Computed values

r2SCAN meta-GGA predicts that Zn2MnI6 [P-31m] has a maximum local spin moment of 4.451 Bohr magnetons.
r2SCAN meta-GGA gives Zr8Co2C [C2/m] an average net Bader charge per Zr atom of 0.78 e, an average net Bader charge per Co atom of -2.01 e and an average net Bader charge per C atom of -2.22 e.